Calculations on the (11-20) Ni1 Si2 Sr1 surface [R3m] (5.8 Å thick film) with HSE03 yield an electron work function of 3.36 eV.

Calculations on the (110) Ca1 Mg1 Y2 surface [P4/mmm] (7.9 Å thick film) with WC yield an electron work function of 2.24 eV.

With r2SCAN, we obtain for the (100) Mn3 Ti5 surface [P4/mmm] (outermost layer Ti2Mn2, subsurface Ti3Mn) an electron work function of 3.70 eV.

With r2SCAN, we obtain for the (11-20) silicon carbide surface [P3m1] an electron work function of 5.01 eV. Measurements on SiC (phase not stated) find a work function of 3.5 eV (effective Richardson value, thermionic emission).

Calculations on the (11-20) Hf2 Mg3 surface [R-3m] (9.5 Å thick film) with HSE06 yield an electron work function of 3.35 eV.

With r2SCAN, we obtain for the (100) Heusler Ru2CrSn surface (outermost layer CrSn, subsurface 2 Ru) an electron work function of 3.72 eV.

With r2SCAN, we obtain for the (001) ordered Ta0.25Nb0.75Ru surface [P4/mmm] (outermost layer Nb, subsurface Ru and Ta) an electron work function of 4.64 eV.

Calculations on the (10-10) P1 Ru1 Ti1 surface [P-62m] (outermost layer Ru, subsurface P) with r2SCAN yield an electron work function of 4.13 eV.

With r2SCAN, we obtain for the (22-41) Ga3 Ni2 Pt1 surface [P6/mmm] (spin-restricted) an electron work function of 4.64 eV.

With r2SCAN, we obtain for the (0001) Ag2 Ga1 Pd1 Y4 surface [R-3m] (outermost layer half a layer of Ag, subsurface Y) an electron work function of 3.08 eV.

Calculations on the (100) Ni4 P3 Sc1 surface [Pnma] with r2SCAN yield an electron work function of 4.33 eV.

Calculations on the (10-10) delta-Pd2Al3 surface (14.6 Å thick film) with r2SCAN+rVV10 yield an electron work function of 4.61 eV.

With r2SCAN, we obtain for the (101) surface of CrFe6Ge [P4/mmm] (ending in half a plane of CrGe over 2 Fe) an electron work function of 4.17 eV.

With r2SCAN, we obtain for the (110) Ba9 In4 N1 surface [I4/m] (outermost layer Ba, subsurface In) an electron work function of 2.10 eV.

Calculations on the (101) Ag1 Cu1 P1 Se4 surface [I-4] (outermost layer half a layer of Se, subsurface Ag) with r2SCAN+rVV10 yield an electron work function of 5.59 eV.

Calculations on the (110) CsCl-type ZrRu surface with r2SCAN yield an electron work function of 4.19 eV.

With HSE06, we obtain for the (010) C5 Ta2 Zr4 surface [C2/m] (9.7 Å thick film) an electron work function of 3.12 eV.

With r2SCAN, we obtain for the (10-11) Ho2 Zn17 surface [R-3m] (outermost layer half a layer of Zn, subsurface 2 Zn) an electron work function of 4.11 eV.

Calculations on a (110)-oriented slab of Fe1 Pt1 Sc2 (thickness ≈ 11 Å) with HSE06 (remark: doubtful: the result may owe much to the strain of another method's geometry) yield an electron work function of 4.13 eV.

Calculations on the (11-20) In6 Ni3 Pd1 surface [P3m1] (6.6 Å thick film) with PBEsol yield an electron work function of 4.43 eV.

Calculations on the (11-21) surface of Y3Rh2AgIn3 [P-62m] (ending in 2 Rh over 2 Y) with r2SCAN yield an electron work function of 3.72 eV.

With r2SCAN, we obtain for the (10-10) N1 O2 Ti6 surface [P-31m] an electron work function of 3.23 eV.

With PBEsol, we obtain for the (100) Fe1 Ge1 Mn1 surface [Pnma] (12.8 Å thick film) an electron work function of 3.85 eV.

With r2SCAN, we obtain for the (11-21) Ag1 Si1 Y1 surface [P-62m] (outermost layer AgSi, subsurface Y) an electron work function of 3.74 eV.